Computed values

rhombohedral Sr3LaMn2Ti2O12 (space group R-3m)
functional: HSE06
theoretical E_g (direct): 1.97 eV

orthorhombic Ac2MnFeO6 (space group Cmmm)
functional: r2SCAN+U
theoretical E_g (direct): 1.50 eV
theoretical electronic band gap E_g with SOC included: 1.02 eV